Task: estimate the r2SCAN result for CoGaGe (space group Pnma) (-0.75% (001) biaxial strain).
Answer: longest Co–neighbour distance in the first coordination sphere 2.656 Å and relative change in the (001) interplanar spacing 0.727 %